Computed values

Task: estimate the DFT (r2SCAN) result for Ni3Rh4Ir [C2/m].
Answer: ΔH_f 0.03 eV per atom

Task: estimate the DFT (r2SCAN) result for HfSi2N4 [C2/c, monoclinic].
Answer: ΔH_f -1.37 eV per atom

Task: estimate the DFT (r2SCAN) result for Ba2SnO3 [P2_1/c, monoclinic].
Answer: ΔH_f -2.41 eV per atom

Task: estimate the r2SCAN+D3(BJ) result for Cs2PdS2 [Cmc21].
Answer: ΔH_f -1.09 eV per atom

Task: estimate the PET-MAD-S 1.6 (machine-learned potential) result for Cd5S2Se3 [Imm2].
Answer: ΔH_f -0.79 eV per atom

Task: estimate the DFT (LDA) result for tetragonal CsPb2Br5 [I4/mcm].
Answer: ΔH_f -1.16 eV per atom

Task: estimate the rev-vdW-DF2 result for WAl4 [Cm, monoclinic].
Answer: ΔH_f -0.15 eV per atom

Q: What does DFT (r2SCAN) give for Sr2Se7O16 [P1]?
A: The ΔH_f is -1.23 eV per atom.

Q: What does PBEsol+D3 give for PbSiCl6 [Fm-3m, cubic] (remark: doubtful: it includes the strain energy of another functional's geometry)?
A: The ΔH_f is -1.02 eV per atom.

Q: What does r2SCAN+SOC give for BaAuGaSn2 [I4mm, tetragonal]?
A: The ΔH_f is -0.60 eV per atom.

Q: What does MS-B86bl give for PtCo3Al4 [P4/mmm, tetragonal]?
A: The ΔH_f is -0.72 eV per atom.

Task: estimate the DFT (r2SCAN) result for Y5PtS4 [I4/mmm, tetragonal].
Answer: ΔH_f -2.06 eV per atom

Q: What does DFT (r2SCAN) give for YZr2Co9 [R3m]?
A: The ΔH_f is -0.11 eV per atom.

Q: What does HSE06+D3 give for La3AlS6 [Cmc2_1, orthorhombic]?
A: The ΔH_f is -2.21 eV per atom.

Task: estimate the MS-PBEl result for Y2ScIrIn3Sn2 [Amm2, orthorhombic] (remark: doubtful: it includes the strain energy of another functional's geometry).
Answer: ΔH_f -0.67 eV per atom

Q: What does DFT (r2SCAN) give for RhFeP2 [P2_1/m, monoclinic] (remark: doubtful: it includes the strain energy of another functional's geometry)?
A: The ΔH_f is -0.57 eV per atom.